WSiGe (space group Amm2) | PBEsol | volume of the unit cell (12 atoms): 173.0 Å³ | volume per atom: 14.42 Å³
calcium strontium orthosilicate (SrCaSiO₄) (space group P2₁/m) | r2SCAN | volume of the conventional unit cell (14 atoms): 195.2 Å³ | volume per atom: 13.94 Å³